First-principles data

| crystal | symmetry | system | theory | remark | result |
|---|---|---|---|---|---|
| RuIr | P4/nmm | on the lattice of RuNi | DFT-r2SCAN | - | resistivity times mean free path, ρλ (in the basal plane) 3.466 10⁻¹⁶ Ω m²; resistivity times mean free path, ρλ (along c) 4.666 10⁻¹⁶ Ω m² |
| Ti3Ni20B6 | Fm-3m | - | DFT-r2SCAN | - | phonon energy below which half of the resistivity at 77 K lies 20 meV |
| CoScTe | F-43m | - | r2SCAN with spin–orbit coupling | - | r2SCAN gap with the coupling 1.02 eV |
| Cc Cu2GeS3(010)/Fdd2 Ba3P4(100) | - | - | r2SCAN+rVV10 with HSE06 band edges | - | valence offset (film less substrate) -0.32 eV; conduction offset (film less substrate) -0.16 eV |
| C24H42As2Cl2Pd | P-1 | - | r2SCAN+rVV10 | - | electron mass (at 4° from a) 2.2 m_e; electron mass (at 7° from the normal to the ac plane) 31 m_e |
| amorphous Zr57Ta27Si10Nb6 oxide | - | - | DFT-r2SCAN | a learned potential made the glass | static dielectric constant 20.0 |
| Hf3Hg2N2 | R-3m | - | r2SCANh | - | density 14.57 g/cm³; energy above competing phases 81 meV/atom |
| BaPbP2O7 | Pnma | - | DFT-r2SCAN | - | electron density of states mass 3.6 m_e; effective density of conduction states at 300 K 1.7e+20 per cm³; distance to the next conduction band 0.00 eV; hole mass 5.8 m_e; hole density of states mass 6.6 m_e; effective density of valence states at 300 K 4.3e+20 per cm³ |